First-principles data

## Pb3Cd2Se2Te3 (R3m)
DFT-PBEsol results
mean atomic volume: 28.7 Å³/atom

## V$_3$Mn$_2$Te$_8$ (C2/m, no. 12)
r²SCAN+rVV10 results
μ_0M_s: 0.46 T
electron spin polarisation at ε$_F$: 73 %

## MgAg$_2$SiSe$_4$ (I$\bar{4}$2m, no. 121), positive charge carriers (holes)
r²SCAN + spin-orbit coupling results
thermoelectric power (TEP) at room temperature with doping of 1e+18 per cubic centimetre: 616 uV/K
thermoelectric power (TEP) at room temperature with doping of 1e+19 per cubic centimetre: 419 uV/K
thermoelectric power (TEP) at room temperature with doping of 1e+20 per cubic centimetre: 228 uV/K
thermoelectric power (TEP) at room temperature with doping of 1e+21 per cubic centimetre: 75 uV/K

## Cu$_2$BaGeS$_4$ (P3$_1$21, no. 152), missing Ge atom (v$_\text{Ge}$)
r²SCAN with HSE06 band edges results
number of singly occupied orbitals in the +1 charge state: 1
number of singly occupied orbitals in the 0 charge state: 0.00
number of singly occupied orbitals in the -2 charge state: 0.00
number of singly occupied orbitals in the -3 charge state: 1
number of singly occupied orbitals in the -4 charge state: 0.00

## PtZrSi (P6$_3$mc, no. 186)
hybrid DFT (HSE06) results
remark: doubtful: it includes the strain energy of another functional's geometry
formation energy from the elements: -1.23 eV atom⁻¹

## AlCuS$_2$ (C2, no. 5)
DFT-PBEsol results
formation energy from the elements: -0.69 eV atom⁻¹

## Ti$_2$La$_3$Ge$_4$N$_{11}$ (Pc, no. 7)
DFT (r2SCAN) results
formation energy from the elements: -1.01 eV atom⁻¹

## Ba2AuIn5 (Cmcm)
DFT (r2SCAN) results
mean atomic volume: 30.1 Å³/atom

## C$_{14}$H$_{10}$N$_6$ (P$\bar{1}$, no. 2)
r²SCAN+rVV10 results
bulk-to-shear modulus ratio: 2.64
longitudinal sound velocity: 3.75 km/s
shear sound velocity: 1.88 km/s
average sound velocity: 2.11 km/s
Debye temperature (Θ$_D$): 294 K
κ$_{min}$: 0.92 W/(m K)

## Mg$_3$AmP$_3$ (P6$_3$/mmc, no. 194)
DFT (r2SCAN) results
CIELAB lightness L*: 54
CIELAB a* (+ red, − green): 4
b*: -8
C*$_{ab}$: 9

## CaAl2O4 (P63), electrons
r²SCAN + spin-orbit coupling results
thermoelectric power (TEP) at 600 K with doping of 1e+18 per cubic centimetre: -480 uV/K
thermoelectric power (TEP) at 600 K with doping of 1e+19 per cubic centimetre: -285 uV/K
thermoelectric power (TEP) at 600 K with doping of 1e+20 per cubic centimetre: -114 uV/K

## AlZn$_4$Sr$_2$Ge$_3$ (P$\bar{4}$m2, no. 115)
DFT (r2SCAN) results
elastic stiffness C11: 107 GPa
elastic stiffness C13: 36.4 GPa
elastic stiffness C33: 131 GPa
elastic stiffness C44: 34.3 GPa
elastic stiffness C66: 40.1 GPa

## CH6N2OS (P21/c)
r²SCAN+rVV10 shifted to the HSE06 gap results
zero-frequency electronic refractive index: 1.74
ion-clamped dielectric constant: 3.04
refractive index n (λ = 589 nm): 1.78
Δn (long-wavelength limit): 0.145
birefringence value (Δn) at λ = 589 nm: 0.162
Abbe no.: 30

## V$_4$MnO$_5$ (C2/m, no. 12), transition: Néel
HSE06 fit to orders, Monte Carlo results
remark: from a model that lacks a coupling along its rows
Néel temperature from HSE06 energy mapping: 487 K

## SnNbHf$_2$ (P4/mmm, no. 123)
DFT (r2SCAN) results
density of states at the Fermi energy including spin-orbit interaction: 0.61 per eV per atom

## In2O3 (C2/m)
hybrid DFT (HSE06) results
computed energy gap: 2.02 eV
expt.: In2O3 (Ia-3): band gap 2.6 eV